{"compound": "InScS2", "space_group": "R-3m", "method": "DFT-r2SCAN", "electronic dielectric constant": 9.53, "ionic dielectric constant ε_ion": 59.8, "real part of the refractive index": 3.09, "optical anisotropy Δn": 0.198, "R (below E_g)": 0.261, "α_el [Å³ per formula unit]": 16.0}